Simulation summary

The (001) face of CsAlBr$_{4}$ (Pnma) (outermost layer Br, subsurface Br and CsBr$_{2}$, from the bulk band edges) was studied in r2SCAN+rVV10, where its surface electron affinity equals 2.53 eV.
Within r2SCAN, FeCoGe4 (P4/nbm) is found to have a bulk modulus of 114 GPa.
MgFeGaO4 (Imma) was studied in r2SCAN+U, where its electron effective mass equals 2.60 m_e.
Within r2SCAN, Fe$_{3}$Rh$_{4}$Ge (P4/mmm) is found to have a field gradient Vzz (Rh) of -2.33 ×10²¹ V/m², a field gradient's asymmetry (Rh) of 0.88, a field gradient Vzz (Ge) of -0.69 ×10²¹ V/m², a field gradient's asymmetry (Ge) of 0.00, a quadrupole coupling size (Ge) of 3.27 MHz and a highest NQR line (Ge) of 0.546 MHz.
AcVO$_{3}$ (Imma) was studied in r2SCAN+U, where its density equals 8.56 g/cm³.
Within evGW0@r2SCAN, HgMg5S3Se3 (P3m1) is found to have a calculated band gap of 2.61 eV.
RuAl3 (P42/mnm) was studied in HSE06 (remark: doubtful: two programs disagree under PBEsol), where its refractive index at 589 nm equals 4.356 and its extinction coefficient at 589 nm equals 1.187.
Cs2Sb3Te6 (C2/m) (temperature: 300) was studied in PET-OMAD, anharmonic (SCPH), static frequency at 300 K, on a structure that the potential relaxed and DFT didn't, where its static frequency of the lowest optical mode at Γ at 300 K by SCPH in a learned potential equals 28 cm⁻¹.
B20 CrSi was studied in r2SCAN, where its magnetic moment equals 0.29 μB/atom.
Within r2SCAN, kesterite Cu$_{2}$ZnSiSe$_{4}$ is found to have an elastic constant (C11) of 98.5 GPa, an elastic constant (C12) of 56.0 GPa, an elastic constant (C13) of 59.1 GPa, an elastic constant (C33) of 98.1 GPa, an elastic constant (C44) of 43.0 GPa and an elastic constant (C66) of 42.8 GPa.
CaAu$_{2}$As$_{2}$ (I4/mmm) was studied in PBEsol, where its lowest optical phonon at the zone centre (negative if imaginary) equals 41.07 cm⁻¹.
Within r2SCAN+rVV10, Ba$_{3}$AsOCl (P2$_{1}$/m) is found to have a formation energy of -2.24 eV/atom.
AgAuCl6 (C2/m) was studied in r2SCAN+rVV10, where its energy above hull equals 54 meV/atom, its cohesive energy equals 2.29 eV/atom, its density equals 4.01 g/cm³ and its formation energy with spin-orbit coupling equals -0.435 eV/atom.
The (001) face of La$_{2}$Ni$_{7}$Al$_{3}$ (P2/m) (NSP calculation) was studied in r2SCAN, where its surface energy equals 1.35 J/m2.
Within r2SCAN+D3(BJ), C$_{2}$HgN$_{2}$S$_{2}$ (C2/m) (under 1.5 GPa) is found to have a lowest optical phonon at the zone centre (negative if imaginary) of 28.90 cm⁻¹.
Rb2SiSe2S (C2/m) was studied in r2SCAN+rVV10, where its nearest neighbours (Si–S) equals 2.20 Å, its nearest neighbours (Si–Se) equals 2.22 Å and its nearest neighbours (Rb–Se) equals 3.35 Å.